First-principles data

r2SCAN run on ZnCdMg2O4 (I-42m) finished: isochoric specific heat capacity (298 K) = 0.533 J/g·K
r2SCAN run on chalcopyrite CdSnAs2 (I-42d), Al substituting for Cd, 1 in 8 finished: average bond length at the dopant site (4 nearest neighbors) = 2.501 Å
r2SCAN run on In5Pd2La4 (P2/m) finished: In 5s electron count per atom (filled states) = 1.2, occupied In 5s band centre relative to E_F = -5.30 eV, In 5p electron count per atom (filled states) = 2.0, occupied In 5p band centre relative to E_F = -1.94 eV
r²SCAN+rVV10 with HSE06 band edges run on Ni2In3(01-11)/CuInTe2(110) (remark: this method failed a lab check: a barrier's change between two metals on one substrate) finished: n-type barrier height = 0.30 eV, p-type barrier height = 0.53 eV